Computed values

compound, symmetry, method, "electrons per atom (filled shells, Ti 3d)", "band centre from the Fermi level (filled shells, Ti 3d) [eV]", "electrons per atom (filled shells, Cr 3d)", "band centre from the Fermi level (filled shells, Cr 3d) [eV]", "electrons per atom (filled shells, B 2p)", "band centre from the Fermi level (filled shells, B 2p) [eV]"
TiCrB3, Cmcm, r2SCAN meta-GGA, 2.9, -3.30, 5.0, -2.53, 2.6, -5.06